DFT results

According to r2SCAN meta-GGA, Mg₂Zn₃Ga (Cm) has an elastic modulus c44 of 28.7 GPa, an elastic modulus c55 of 43.9 GPa, an elastic modulus c66 of 30.6 GPa, an elastic modulus c15 of 10.2 GPa, an elastic modulus c25 of 12.4 GPa and an elastic modulus c35 of 3.7 GPa.

According to r2SCAN meta-GGA, CaNi2B2 (C2/c) has an elastic modulus c11 of 283 GPa, an elastic modulus c12 of 90.9 GPa, an elastic modulus c13 of 74.8 GPa, an elastic modulus c22 of 170 GPa, an elastic modulus c23 of 127 GPa and an elastic modulus c33 of 276 GPa.

At the r2SCAN+rVV10 level, SbPF₆ (Pm) shows an elastic modulus c46 of 3.5 GPa.

According to r2SCAN meta-GGA, LiSr₂Ge₃ (Fmmm) has an elastic modulus c11 of 106 GPa, an elastic modulus c12 of 15.2 GPa, an elastic modulus c13 of 25.9 GPa, an elastic modulus c22 of 75.9 GPa, an elastic modulus c23 of 14.4 GPa and an elastic modulus c33 of 111 GPa.

According to r2SCAN meta-GGA, NiPt₄Zn₃ (I4/mmm) has an elastic modulus c11 of 290 GPa, an elastic modulus c12 of 160 GPa, an elastic modulus c13 of 177 GPa, an elastic modulus c33 of 240 GPa, an elastic modulus c44 of 93.5 GPa and an elastic modulus c66 of 109 GPa.

At the r2SCAN meta-GGA level, Sr₈Mg (I4/mmm) shows an elastic modulus c11 of 16.2 GPa, an elastic modulus c12 of 11.5 GPa, an elastic modulus c13 of 10.2 GPa, an elastic modulus c33 of 21.4 GPa, an elastic modulus c44 of 12.2 GPa and an elastic modulus c66 of 14.4 GPa.

According to r2SCAN meta-GGA, SrPtSi₂ (Cmcm) has an elastic modulus c44 of 58.4 GPa, an elastic modulus c55 of 42.9 GPa and an elastic modulus c66 of 55.3 GPa.

At the r2SCAN meta-GGA level, ScPdGa (P-62m) shows an elastic modulus c11 of 192 GPa, an elastic modulus c12 of 89.4 GPa, an elastic modulus c13 of 103 GPa, an elastic modulus c33 of 118 GPa and an elastic modulus c44 of 44.4 GPa.